Simulation summary

Compound; Space group; Functional; Result
VFeAl; Imma; DFT (r2SCAN); unit cell volume (12 atoms) 162.4 Å³
BaBe3O4; P-62c; hybrid DFT (HSE06); unit cell volume (Z = 2) 171.5 Å³
CsSi2O4(OH); C2/m; DFT (r2SCAN); "unit cell volume 1156 Å³; number of atoms in the cell 72"
BaSr2Cl6; I4/mmm; DFT (r2SCAN); unit cell volume (Z = 2) 539.8 Å³